Simulation summary

PET-OMat-S (machine-learned potential) predicts that SrGeV2O8 (C2/m) has a cell volume V of 349.6 Å³ and a number of formula units Z of 2.
PET-MAD-S 1.6 (machine-learned potential) predicts that Ti₆InGa (P6̄m2) has a cell volume of 137.3 Å³ and a number of formula units Z of 1.
r2SCAN+rVV10 predicts that Cs₂KAuO₂ (P4₂/mnm) has a unit cell volume of 314.9 Å³ and a number of atoms in the cell of 12.
MACE-MPA-0 (machine-learned potential) predicts that Cs₂InBiF₆ (Fm3̄m) has a conventional cell volume (Z = 4) of 968.9 Å³ and a volume per atom of 24.22 Å³.
r2SCAN gives NaIn(CO₃)₂ (R3̄) a unit cell volume (hexagonal axes) of 335.1 Å³, a number of formula units Z of 3 and a volume per atom of 11.17 Å³.
r2SCAN gives gamma-CuBr (F4̄3m) a conventional cell volume (Z = 4) of 181.0 Å³.
PBE predicts that ScZrTe₆ (Pm) has a unit cell volume of 251.2 Å³ and a number of formula units Z of 1.
PET-OMAD-S (machine-learned potential) predicts that TiCu₂Pt (Fm3̄m) has a unit-cell volume of 211.1 Å³ and a number of formula units Z of 4.
PET-OMat-S (machine-learned potential) predicts that BaSrHf₂O₆ (P4/mmm) has a unit cell volume of 144.9 Å³ and a number of atoms in the cell of 10.
PBEsol predicts that AuCuHgSiS₄ (I4̄) has a unit cell volume of 320.1 Å³ and a number of atoms in the cell of 16.
r2SCAN predicts that BaNa₂HfSe₃S (Cm) has a volume of the unit cell of 447.0 Å³ and a number of atoms in the cell of 16.
PET-OMATPES (a learned potential that was trained on r2SCAN), at its own relaxed structure and not DFT's gives Rh₂TiSn (I4/mmm) a unit cell volume of 124.6 Å³ and a number of atoms in the cell of 8.
SevenNet-l3i5 (machine-learned potential) predicts that TaSi₂C₃ (Imm2) has a unit cell volume of 139.6 Å³ and a number of formula units Z of 2.
r2SCAN gives Gd24BiGa7O48 (Cm) a volume of the unit cell of 2243 Å³ and a number of atoms in the cell of 160.
r2SCAN+rVV10 gives LiCd₄Zn₆InS₁₂ (P2/m) a cell volume of 1039 Å³, a number of atoms in the cell of 48 and a volume per atom of 21.65 Å³.
PET-OMat-S (machine-learned potential) gives Ag₂CuRu (I4̄m2) a conventional cell volume (Z = 2) of 123.5 Å³.
LDA predicts that Sc₄P₃Se (Pm3̄m) has a unit cell volume (Z = 1) of 143.7 Å³ and a volume per atom of 17.97 Å³.
GFN1-xTB (tight binding) predicts that B₆N₅P (Cm) has a unit cell volume (24 atoms) of 165.2 Å³.
r2SCAN+rVV10 predicts that Sn(SCN)₂ (P1̄) has a unit cell volume (Z = 2) of 272.2 Å³.
PBEsol predicts that Al2SbBi (P-4m2) has a cell volume (4 atoms) of 122.1 Å³.
rVV10 predicts that Cd3InAlS6 (R3m) has a cell volume V (hexagonal axes) of 797.2 Å³ and a number of formula units Z of 3.
r2SCAN+rVV10 predicts that Ca₂LaRu (Cmcm) has a unit-cell volume of 498.1 Å³ and a number of atoms in the cell of 16.
PBEsol gives SrAu₄P₂ (R3̄m) a cell volume (hexagonal axes, 21 atoms) of 404.1 Å³ and a volume per atom of 19.25 Å³.
r2SCAN+rVV10 gives Pr10Sb3Te3 (P-62m) a volume of the conventional unit cell (16 atoms) of 495.0 Å³.